DFT results

1. Ge2W (Pnma): SCAN unit cell volume (12 atoms) 185.3 Å³
2. GeS (Cmcm): rVV10 unit cell volume (8 atoms) 171.9 Å³
3. AlCuHfZn (F-43m): DFT-LDA unit cell volume 234.2 Å³, number of formula units Z 4
4. CaF6He2Zr (Fm-3m): r2SCAN+D3(BJ)-ATM unit cell volume 619.0 Å³, number of formula units Z 4, volume per atom 15.48 Å³
5. O2V (Pbca): r2SCAN+U unit cell volume 246.2 Å³, number of atoms in the cell 24
6. SrPtPdO6 (P312): SevenNet-0 (machine-learned potential) unit cell volume 130.5 Å³, number of atoms in the cell 9
7. HfPtS4 (P2/m): rev-vdW-DF2 unit cell volume (6 atoms) 121.8 Å³, volume per atom 20.30 Å³
8. As3Bi4Ga7 (R3m): DFT (r2SCAN) unit cell volume (hexagonal axes, 42 atoms) 1173 Å³
9. Al4AsNP2 (Pmm2): hybrid DFT (HSE06) unit cell volume (8 atoms) 142.8 Å³
10. Al2C2Ca (P-3m1): DFT (r2SCAN) unit cell volume (Z = 1) 64.60 Å³
11. InAl2AsSb2 (Imm2): DFT (PBEsol) unit cell volume 343.5 Å³, number of formula units Z 2
12. Ir6STe3 (R3): DFT (r2SCAN) unit cell volume (hexagonal axes) 572.3 Å³, number of atoms in the cell 30, volume per atom 19.08 Å³
13. SSe2Tb2 (Immm): r2SCAN+rVV10 unit cell volume 277.7 Å³, number of formula units Z 2
14. Cs2O3Sn (C2/m): DFT (r2SCAN) unit cell volume (24 atoms) 587.5 Å³
15. Al2Ir3Mn3Ta3Tl (Imm2): HISS unit cell volume (24 atoms) 348.4 Å³, volume per atom 14.52 Å³
16. Si7Sn (P-43m): DFT-LDA unit cell volume 171.6 Å³, number of atoms in the cell 8
17. Al2Ni (Fm-3m): EAM (force field) unit cell volume (Z = 4) 203.5 Å³
18. Ba3Bi5 (Cmcm): r2SCAN+rVV10 unit cell volume 1201 Å³, number of formula units Z 4, volume per atom 37.52 Å³
19. BAl3N2As2 (Cm): DFT (PBEsol) unit cell volume 222.4 Å³, number of atoms in the cell 16
20. CuF7SrZn (P21/c): DFT (r2SCAN) unit cell volume (40 atoms) 516.4 Å³
21. BaCa3O16Te4 (P2): DFT (r2SCAN) unit cell volume 353.3 Å³, number of formula units Z 1
22. IrRhSi2Th2 (P-6m2): DFT (r2SCAN) unit cell volume 124.7 Å³, number of atoms in the cell 6
23. Ag3I2Br (P-6m2): DFT (PBE) unit cell volume 170.3 Å³, number of atoms in the cell 6
24. AlGeHSr (P3m1): DFT (r2SCAN) unit cell volume (Z = 1) 77.71 Å³, volume per atom 19.43 Å³